Calculations on ordered Hg$_{0.5}$Cd$_{0.5}$Se [R3m] with PBEsol yield a cell volume V (hexagonal axes) of 683.5 Å³ and a number of atoms in the cell of 24.
With r2SCAN+rVV10, we obtain for Sc2CoSiGe [C2/m] a conventional cell volume of 324.2 Å³ and a number of formula units Z of 4.
With r²SCAN, we obtain for Al$_6$Fe$_6$Tb [Immm] a volume of the unit cell (Z = 2) of 369.2 Å³.
Calculations on RuBaF$_6$ [P-1] with r²SCAN yield a volume of the unit cell of 113.8 Å³ and a number of atoms in the cell of 8.
Calculations on Bi$_2$VZr$_3$Sc$_3$ [P-62m] with SOGGA yield a unit cell volume (9 atoms) of 197.3 Å³.
With MACE-MPA-0 (machine-learned potential), we obtain for RuMoV$_2$ [Fm-3m] a cell volume V of 225.2 Å³, a number of atoms in the cell of 16 and a volume per atom of 14.07 Å³.
With PBEsol, we obtain for ScHfPtPd [F-43m] a unit cell volume (Z = 4) of 280.9 Å³ and a volume per atom of 17.56 Å³.
With PET-OMAD-S (machine-learned potential), we obtain for L12 Zn$_3$Ti [Pm-3m] a unit cell volume of 57.23 Å³ and a number of atoms in the cell of 4.
Calculations on ordered Cd$_{0.375}$Zn$_{0.625}$O [P3m1] with r2SCAN+rVV10 yield a unit-cell volume of 211.3 Å³, a number of atoms in the cell of 16 and a volume per atom of 13.20 Å³.
Calculations on PuLiNaO$_3$ [P2$_1$/m] with r²SCAN yield a unit cell volume (12 atoms) of 159.0 Å³ and a volume per atom of 13.25 Å³.
With r²SCAN, we obtain for Ag2FeInO4 [C2/m] a unit-cell volume of 217.1 Å³ and a number of atoms in the cell of 16.
With r²SCAN, we obtain for IrCuO$_2$ [P-6m2] a unit cell volume (4 atoms) of 42.40 Å³ and a volume per atom of 10.60 Å³.
With HSE06, we obtain for AcCsS$_2$ [R-3m] a volume of the conventional unit cell (hexagonal axes, Z = 3) of 420.9 Å³.
With PBE+U, we obtain for CoOs$_3$La$_5$O$_{16}$ [P-1] a unit cell volume (25 atoms) of 327.5 Å³ and a volume per atom of 13.10 Å³.
With r²SCAN, we obtain for ZnLuGaSe2STe [P1] a conventional cell volume of 190.9 Å³, a number of formula units Z of 1 and a volume per atom of 27.27 Å³.
Calculations on Mn$_2$Ge [Fm-3m] with r²SCAN yield a unit cell volume (12 atoms) of 212.5 Å³ and a volume per atom of 17.71 Å³.